Formula, Symmetry, System, Method, Remark, Result
ZnHgTe2, P3m1, +3% biaxial strain in the (11-20) plane, PBEsol, -, softest optical mode frequency at q = 0 (negative if unstable) 20.92 1/cm
CdZn₂CoMg₂, "C2/m, #12", -, HSE06, "doubtful: the run may have ended in a false, metastable or unconverged electronic or spin state", softest optical mode frequency at q = 0 (negative if unstable) -258.1 1/cm
wurtzite InAs, P63mc, -, vdW-DF2, -, softest optical mode frequency at q = 0 (negative if unstable) 37.90 1/cm
CuAgS4O10, P-1, on the lattice of CuAgSe4O10, r2SCAN+D3(BJ), -, softest optical mode frequency at q = 0 (negative if unstable) 47.44 1/cm
PdFe₃O, "Pm3̄m, #221", same cell size and shape as Fe₃PdN, PBEsol, -, softest optical mode frequency at q = 0 (negative if unstable) 127.8 1/cm
AlRu₄Ti₅, "P4/mmm, #123", -, PET-MAD-S 1.6 (machine-learned potential), -, softest optical mode frequency at q = 0 (negative if unstable) 64.40 1/cm
full-Heusler AlFeCo₂, -, -2.4% strain applied along the [001] axis, EAM (force field), -, softest optical mode frequency at q = 0 (negative if unstable) 194.7 1/cm
hexagonal mercury monoxide, -, "(112̄0) biaxial strain, ε = +4.5%", BLYP+D3(BJ), -, softest optical mode frequency at q = 0 (negative if unstable) 30.60 1/cm
Au4CuIn, P3m1, -, SevenNet-0 (machine-learned potential), -, softest optical mode frequency at q = 0 (negative if unstable) 21.02 1/cm
AuIrMoV, "Pmmm, #47", -, PET-OMat-S (machine-learned potential), -, softest optical mode frequency at q = 0 (negative if unstable) 67.70 1/cm
Na2In2SiGe3O12, P1, -, r²SCAN, -, softest optical mode frequency at q = 0 (negative if unstable) 87.37 1/cm; mean electronic dielectric constant ε∞ 3.161; n∞ (orientational average) 1.778
TiLa₂BaO₆, "C2/m, #12", -, MACE-MPA-0+D3(BJ) (machine-learned potential), -, softest optical mode frequency at q = 0 (negative if unstable) -81.02 1/cm